Calculated properties

WB6O12 [R-3] by DFT (r2SCAN) (remark: with most of the surface rearranged) => area-weighted mean surface energy from the Wulff construction 0.45 J/m², fraction of the Wulff shape covered by the predominant {hkl} family 62 %, degree of flatness of the equilibrium particle shape 1.15, elongation of the crystal's equilibrium form 1, sphericity of the Wulff shape 0.90, 5 nm particle formation energy -2.405 eV per atom